compound, symmetry, case, theory, result
Mg5P3I, Pmma, -, HSE06 hybrid DFT, theoretical smallest direct gap 2.37 eV; theoretical band gap including spin-orbit coupling 2.24 eV
ordered Sn0.125Ge0.625Si0.25, Cmm2, ε_biax = +1.5% in the (001) plane, HISS+SOC, cell volume per atom 23.5 A^3/atom
ordered Mg0.8Cd0.2S, R3m, -, HSE06 hybrid DFT, cell volume per atom 23.2 A^3/atom
CsKTcF6, P-31c, -, r2SCAN meta-GGA, net spin moment 0.33 Bohr magnetons per atom
Fe5Ni4, I4/mmm, -, r2SCAN meta-GGA, 11 component of the elastic stiffness tensor in Voigt notation 336 GPa; 12 component of the elastic stiffness tensor in Voigt notation 66.2 GPa; 13 component of the elastic stiffness tensor in Voigt notation 164 GPa; 33 component of the elastic stiffness tensor in Voigt notation 267 GPa; 44 component of the elastic stiffness tensor in Voigt notation 109 GPa; 66 component of the elastic stiffness tensor in Voigt notation 27.1 GPa
Y10Ga3Sb3, P-62m, -, r2SCAN meta-GGA, shortest Y–Ga bond length 3.01 Å; shortest Y–Sb bond length 3.03 Å
CeGdCu2O2S2, P4mm, -, r2SCAN meta-GGA, net spin moment 0.75 Bohr magnetons per atom
Sr4MgSi2N6, Fddd, holes, r2SCAN + spin-orbit coupling, thermoelectric power (TEP) at 300 K with doping of 1e+18 per cubic centimetre 681 μV/K; thermoelectric power (TEP) at 300 K with doping of 1e+19 per cubic centimetre 483 μV/K; thermoelectric power (TEP) at 300 K with doping of 1e+20 per cubic centimetre 284 μV/K; thermoelectric power (TEP) at 300 K with doping of 1e+21 per cubic centimetre 88 μV/K
Rb2CrVS4, C2/c, -, HSE06 hybrid DFT, theoretical smallest direct gap 1.74 eV
Zr4C3N, R-3m, -, G0W0@r2SCAN, "τe at 2 eV (G₀W₀) 10.5 fs; single-shot GW inelastic MFP of excited electrons at 2 eV 8.5 nm; single-shot GW inelastic MFP of excited electrons at 5 eV 1.1 nm; τh at 2 eV (G₀W₀) 16.2 fs; hole λ_inel (2 eV, G₀W₀) 7.9 nm"
AgSbF6 (silver hexafluoroantimonate), Fm-3m, -, HSE06 hybrid DFT, theoretical smallest direct gap 3.56 eV; theoretical band gap including spin-orbit coupling 3.48 eV; theoretical spin-orbit-corrected direct band-gap energy 3.48 eV
Y2Zn2Ga3, Cmcm, -, r2SCAN meta-GGA, Y-4d N(EF) per eV per Y atom 0.57; Zn-3d N(EF) per eV per Zn atom 0.008; Ga-4s N(EF) per eV per Ga atom 0.012; Ga-4p N(EF) per eV per Ga atom 0.18